DFT results

PBE+D3(BJ) gives trigonal AuInAsI in P3m1 a volume of the unit cell of 117.1 Å³, a number of formula units Z of 1 and a volume per atom of 29.28 Å³.
SevenNet-0 (machine-learned potential) predicts that orthorhombic ZrGeO$_{4}$ in Pmmm has a cell volume V of 140.5 Å³ and a number of atoms in the cell of 12.
r2SCAN gives rhombohedral Sr$_{3}$Ni$_{2}$O$_{6}$ in R$\bar{3}$c a unit cell volume (hexagonal axes, Z = 6) of 836.9 Å³.
PBEsol predicts that Sc4Te5Se in C2 has a cell volume of 562.2 Å³ and a number of formula units Z of 2.
r2SCAN gives triclinic Ca$_{12}$Te$_{4}$O$_{25}$ in P1 a unit cell volume of 571.9 Å³ and a number of atoms in the cell of 41.
AM05 gives 4H-Cu in P6$_{3}$/mmc a unit-cell volume of 44.64 Å³ and a number of atoms in the cell of 4.
PBEsol gives GaGeSb in R-3m a cell volume V (hexagonal axes, 18 atoms) of 480.4 Å³.
SG4 predicts that tetragonal HfTa$_{3}$Cr$_{4}$ in P4/mmm has a unit-cell volume of 118.0 Å³, a number of formula units Z of 1 and a volume per atom of 14.75 Å³.
SevenNet-l3i5 (machine-learned potential) predicts that hexagonal Nb$_{2}$MoN$_{3}$ in P$\bar{6}$m2 has a cell volume (6 atoms) of 65.56 Å³.
r2SCAN+rVV10 gives C6H14Fe2N4O4S2 in P-1 a unit-cell volume of 328.0 Å³ and a number of formula units Z of 1.
WC predicts that Au5BiF8 in C2/m has a volume of the conventional unit cell of 444.0 Å³, a number of atoms in the cell of 28 and a volume per atom of 15.86 Å³.
r2SCAN gives Cu2TiGeS4 in Cm a unit cell volume (16 atoms) of 278.2 Å³.
LAK predicts that cubic Li$_{8}$Rh$_{4}$Al$_{3}$Ga in P$\bar{4}$3m has a unit cell volume of 217.7 Å³ and a number of formula units Z of 1.
PBEsol gives tetragonal Ga$_{2}$Se$_{2}$Te in I4$_{1}$md a conventional cell volume of 563.4 Å³, a number of formula units Z of 4 and a volume per atom of 28.17 Å³.
PBE0 gives tetragonal CaC$_{2}$ in I4/mmm a cell volume V (6 atoms) of 96.00 Å³.
PBEsol predicts that orthorhombic PdCd$_{7}$ in Pmm2 has a conventional cell volume of 154.4 Å³, a number of formula units Z of 1 and a volume per atom of 19.30 Å³.